## Y3Ru (Cmcm, orthorhombic)
r²SCAN results
formation energy from the elements: -0.27 eV atom⁻¹

## In5GeSe2S2 (C2/m, monoclinic)
PBEsol results
mean density of states in a window of roughly ±0.4 eV centred on EF: 0.266 states/eV per atom

## CuAlSeS (Cc, monoclinic), temperature: 600 K
r²SCAN results
κph: 2.6 W/m·K
lattice thermal conductivity κ_pure of isotopically pure material: 2.6 W/m·K
lattice thermal conductivity of a polycrystal with 100 nm grains: 1.5 W/m·K
lattice thermal diffusivity αL: 1.3 mm²/s
volumetric heat capacity at constant volume: 2.02 MJ/(m³ K)
Cv-weighted anharmonic phonon linewidth as % of frequency: 5.6

## TlInAl2Cl8 (R-3, rhombohedral)
r²SCAN+rVV10 results
splitting of the top two valence bands: 0.92 eV

## Ta2In2C (R-3m)
v2-sregTM results
mean density of states in a window of roughly ±0.2 eV centred on EF: 0.374 states/eV per atom

## Sc6TeSe3 (P21/m)
HSE06 results
computed Eg: 0.00 eV

## Ni5Al6 (Immm, orthorhombic), (112) surface plane, spin polarization neglected
r²SCAN results
surface energy σ: 1.90 J/m2

## In4Te3(100)/RbErS2(10-14) junction
r²SCAN+rVV10 results
ideal work of separation: 0.553 J/m2
minimum distance across the interface d_min: 2.59 Å
interface dipole potential: 1.46 eV

## ScCu3 (Fm-3m, cubic)
r²SCAN+SOC results
mean atomic volume: 13.9 Å³ per atom

## GaCr4Se8 (F-43m, cubic)
HSE06 results
computed Eg: 0.00 eV

## bixbyite In2O3 (Ia-3, cubic), Ti incorporated on the In sublattice neighboring Sn incorporated on the In sublattice (Ti_In–Sn_In)
HSE06 results
total magnetization for charge state q = +2: 0 Bohr magnetons

## LaH2Br (R-3m, rhombohedral)
LDA results
B0: 40 GPa

## Rb2MoS3 (P-1, triclinic)
HSE06 results
computed Eg: 1.37 eV

## CuHg2BS4 (I-4, tetragonal), conduction-band electrons
r²SCAN with spin–orbit coupling results
remark: The undoped crystal's own electrons and holes change the coefficient by 10 μV/K or more up to 10¹⁸ per cm³ at 600 K and up to 10¹⁹ at 900 K, and the second set's often at heavier doping and lower temperature too. Those values hang on the gap, and on giving electrons and holes the same relaxation time. r2SCAN usually makes a gap too narrow. HSE06 gives these bands a gap of 1.27 eV
thermoelectric power (TEP) at 900 K with doping of 1e+18 per cubic centimetre: -208 μV K⁻¹
thermoelectric power (TEP) at 900 K with doping of 1e+19 per cubic centimetre: -214 μV K⁻¹
thermoelectric power (TEP) at 900 K with doping of 1e+20 per cubic centimetre: -139 μV K⁻¹

## ScNb3Fe8 (P-3m1, trigonal)
PBEsol+DMFT at 600 K with a fixed double counting results
proportion of states on the magnetic ions at the poorer edge of the DMFT band gap, defined as 0 if the gap is absent or set by a broad band: 0.00 %

## BaCr(PO4)2 (C2/m, monoclinic), (100) surface plane, outermost layer O, subsurface O, from the bulk band edges
r²SCAN results
CBM depth below vacuum: 6.75 eV